Simulation summary

We ran r²SCAN on Sr2Mg3 (space group Fdd2, no. 43) and found that its cell volume per atom is 35.4 A^3/atom.
We ran PET-OMat-S (machine-learned potential) on YCoSi (space group P4/nmm, no. 129) and found that its cell volume per atom is 17.4 A^3/atom.